DFT results

Q: What does PBE give for AgF2H (R-3m)?
A: The heat of formation is -1.31 eV atom⁻¹.

Task: estimate the r2SCAN+rVV10 result for Cl6NbTl (C2/c).
Answer: heat of formation -1.53 eV atom⁻¹

Q: What does r²SCAN give for CsSbSe2TeZn (Cmc21)?
A: The heat of formation is -0.76 eV atom⁻¹.

Task: estimate the PBE result for YScAl2N4 (R-3m).
Answer: heat of formation -1.34 eV atom⁻¹

Task: estimate the r2SCAN+D4 result for AsO2S4Sb3 (P1).
Answer: heat of formation -0.64 eV atom⁻¹

Task: estimate the r2SCAN+rVV10 result for AsMn3Rh4 (Im-3m).
Answer: heat of formation -0.47 eV atom⁻¹

Q: What does HSE06 give for AgBiI6Rb2 (Fm-3m)?
A: The heat of formation is -0.91 eV atom⁻¹.

Q: What does PBE0 give for double perovskite F6InK2Li?
A: The heat of formation is -2.89 eV atom⁻¹.

Q: What does PBEsol give for HfPtSi (F-43m)?
A: The heat of formation is -1.05 eV atom⁻¹.

Q: What does r²SCAN give for Rb2Po2O5 (Ima2)?
A: The heat of formation is -1.28 eV atom⁻¹.

Q: What does LDA give for C2SiTi (P-4m2)?
A: The heat of formation is -0.01 eV atom⁻¹.

Task: estimate the r2SCAN+rVV10 result for Cl6ILi (R-3).
Answer: heat of formation -0.71 eV atom⁻¹